DFT results

At the r2SCAN, harmonic, at constant volume level, YbAuAl [Pnma] shows a harmonic heat capacity at 298 K by r2SCAN of 71.4 J/(mol K).
At the r2SCAN, harmonic, at constant volume level, ThSe [Pm-3m] shows a harmonic heat capacity at 298 K by r2SCAN of 48.6 J/(mol K).
According to r2SCAN, harmonic, at constant volume, RbBeAuS2 [Cccm] has a harmonic heat capacity at 298 K by r2SCAN of 109.5 J/(mol K).
According to r2SCAN+rVV10, harmonic, at constant volume, LaB3O6 [C2/c] has a harmonic heat capacity at 298 K by r2SCAN of 142 J/(mol K).
At the r2SCAN+rVV10, harmonic, at constant volume level, ZnSi(OH)6 [R3, no. 146] shows a harmonic heat capacity at 298 K by r2SCAN of 176 J/(mol K).
According to r2SCAN+rVV10, harmonic, at constant volume, CuCd2GaTe4 [I-42m, no. 121] has a harmonic heat capacity at 298 K by r2SCAN of 193.6 J/(mol K).
At the r2SCAN, harmonic, at constant volume level, Na2Ti5O11 [C2/m, no. 12] (element: Na) shows a harmonic heat capacity at 298 K by r2SCAN of 340 J/(mol K).
According to r2SCAN+D4, harmonic, at constant volume, VOF3 [Imm2, no. 44] has a harmonic heat capacity at 298 K by r2SCAN of 95.5 J/(mol K).
According to r2SCAN, harmonic, at constant volume, Nb2Sn [Cmcm, no. 63] (element: Sn) has a harmonic heat capacity at 298 K by r2SCAN of 70.8 J/(mol K).
According to r2SCAN+rVV10, harmonic, at constant volume, Ba2AuN [P63/mmc, no. 194] has a harmonic heat capacity at 298 K by r2SCAN of 96.0 J/(mol K).
At the r2SCAN, harmonic, at constant volume level, Cs2InGaTe4 [I-42m, no. 121] shows a harmonic heat capacity at 298 K by r2SCAN of 195.2 J/(mol K).
At the r2SCAN+rVV10, harmonic, at constant volume level, TiO(OH)2 [Cm] shows a harmonic heat capacity at 298 K by r2SCAN of 85.8 J/(mol K).
Experiment gives LiBO2 (P21/c) a heat capacity of 59.8 J/(mol K) (298.15 K). At the r2SCAN, harmonic, at constant volume level, γ-LiBO2 shows a harmonic heat capacity at 298 K by r2SCAN of 53.2 J/(mol K).
At the r2SCAN, harmonic, at constant volume level, IrSbS [Pca21] (element: Sb) shows a harmonic heat capacity at 298 K by r2SCAN of 67.8 J/(mol K).